DFT results

According to hybrid DFT (HSE06), anticotunnite Li₂S ((100) biaxial strain, ε = -1%) has a calculated energy band gap of 4.91 eV. According to hybrid DFT (HSE06), Fr₂AgCuF₆ (I4/mmm, no. 139) has a calculated energy band gap of 1.86 eV. At the hybrid DFT (HSE06) level, Mg₂CdCl₆ (C2/m, no. 12) shows a calculated energy band gap of 5.64 eV. At the r²SCAN+U+rVV10 level, Cu(BF₄)F (Pnma, no. 62) shows a calculated energy band gap of 3.50 eV. At the DFT (r2SCAN) level, CuGePS (R3m, no. 160) (shear strain of +3.38% between the [11̄00] and [112̄0] directions) shows a calculated energy band gap of 0.00 eV. At the hybrid DFT (HSE06) level, Ba2CaRuSe6 (I4/m) (remark: doubtful) shows a calculated energy band gap of 0.93 eV. According to r²SCAN+U, CdCoPuO₆ (P3̄1c, no. 163) has a calculated energy band gap of 1.37 eV. According to hybrid DFT (HSE06), Hg2TeS (I-42d) has a calculated energy band gap of 0.00 eV. According to r²SCAN+U, MnF₃ (C2/c, no. 15) has a calculated energy band gap of 0.73 eV. According to DD-RSH-CAM, KYIn₂Cl₆ (R3, no. 146) (shear strain of +1.5% between the [11̄00] and [0001] directions) has a calculated energy band gap of 5.83 eV. At the hybrid DFT (HSE06) level, CsMnFe2Br8 (Cm) shows a calculated energy band gap of 1.52 eV. At the DFT (r2SCAN) level, MoPd₅Au₂ (I4/mmm, no. 139) shows a calculated energy band gap of 0.00 eV. At the hybrid DFT (HSE06) level, HfTaMoO₆ (P3̄1c, no. 163) shows a calculated energy band gap of 3.03 eV. At the rSCAN level, BaCu₂O₂ (I4₁/amd, no. 141) shows a calculated energy band gap of 1.74 eV. According to hybrid DFT (HSE06), BaSrInNbO₆ (F4̄3m, no. 216) has a calculated energy band gap of 5.18 eV. According to hybrid DFT (HSE06), Sr₂LaNbO₆ (C2/m, no. 12) has a calculated energy band gap of 4.66 eV. At the hybrid DFT (HSE06) level, C₆H₈BrN (Pnma, no. 62) shows a calculated energy band gap of 3.85 eV. According to hybrid DFT (HSE06), MnN₂O₂ (P2₁/m, no. 11) has a calculated energy band gap of 3.90 eV. According to GW (G0W0 from r²SCAN), InAl2P3 (Cc) has a calculated energy band gap of 2.59 eV. According to hybrid DFT (HSE06), the random-alloy phase of GdV₀.₂₅Fe₀.₇₅O₃ (Pnma, no. 62) has a calculated energy band gap of 2.29 eV. At the TPSSh level, MgTiRhGa (F4̄3m, no. 216) shows a calculated energy band gap of 1.17 eV. At the hybrid DFT (HSE06) level, MnV₅O₁₂ (C2, no. 5) shows a calculated energy band gap of 0.93 eV. According to DFT (LDA), Cu2Ga6As3PTe4 (Fmm2) has a calculated energy band gap of 0.00 eV. At the DFT (r2SCAN) level, Pt5Ag (Cmmm) shows a calculated energy band gap of 0.00 eV. According to hybrid DFT (HSE06), Ba6PtAu2S (R3) has a calculated energy band gap of 0.00 eV. According to hybrid DFT (HSE06), GdRhTe (F4̄3m, no. 216) has a calculated energy band gap of 0.79 eV. According to hybrid DFT (HSE06), Y₂MgPtO₆ (R3, no. 146) has a calculated energy band gap of 4.06 eV. According to hybrid DFT (HSE06), KAgCdSe₂ (Cmme, no. 67) has a calculated energy band gap of 2.18 eV. According to DFT (r2SCAN), Ba3Bi2TeO9 (P-3c1) has a calculated energy band gap of 2.61 eV. At the DFT (r2SCAN) level, NaTeO₂Cl (P2₁/m, no. 11) shows a calculated energy band gap of 3.61 eV. According to hybrid DFT (HSE06), Ca₂Si₅N₈ (Cc, no. 9) has a calculated energy band gap of 4.67 eV. Experimentally, it has an optical gap of 4.44 eV (monoclinic). According to DFT (r2SCAN), Cu2FeSnS4 (P-42m) has a calculated energy band gap of 0.00 eV. Experiment gives Cu2FeSnS4 (I-42m) an optical gap of 1.33 eV (powder, solvothermal spheres 0.4-0.6 um, approximate value).